- C₁₀H₁₆CaCuO₁₀ (P-1): r2SCAN+rVV10 Cu 3d orbital occupancy per atom 9.2, VBM-referenced center of mass of the occupied Cu 3d partial DOS -2.23 eV, H 1s orbital occupancy per atom 0.6, VBM-referenced center of mass of the occupied H 1s partial DOS -4.97 eV, C 2p orbital occupancy per atom 2.5, VBM-referenced center of mass of the occupied C 2p partial DOS -5.02 eV